At the DFT-r2SCAN level, trigonal Li4BaCd in P-3m1, trigonal shows a cell volume (Z = 2) of 346.8 Å³ and a volume per atom of 28.90 Å³.